Simulation summary

SnGe<sub>3</sub>P<sub>4</sub> [#6] was studied in rev-vdW-DF2, where its conventional cell volume equals 184.4 Å³ and its number of atoms in the cell equals 8. Ta<sub>2</sub>NbV<sub>3</sub>Mn<sub>6</sub> [#65] was studied in HSE12, where its conventional cell volume (24 atoms) equals 308.1 Å³.